According to DFT (r2SCAN), La2AuIn2 [C2/m, #12] has a width of hyperbolic range of 0.00 eV and a mean interband ε2 from 800 to 2500 nm of 31.

At the DFT (r2SCAN) level, ScMg5Ga6 [Immm] shows a width of hyperbolic range of 0.00 eV and a mean interband ε2 from 800 to 2500 nm of 61.